First-principles data

According to DFT (r2SCAN), Ni₉In₂Sn (P4/mmm) has a ⟨q_Bader⟩(Ni) of -0.18 e, a ⟨q_Bader⟩(In) of 0.54 e and a ⟨q_Bader⟩(Sn) of 0.57 e. At the DFT (r2SCAN) level, Y3CF3 (R-3) shows a ⟨q_Bader⟩(Y) of 1.83 e, a ⟨q_Bader⟩(C) of -2.50 e and a ⟨q_Bader⟩(F) of -0.88 e.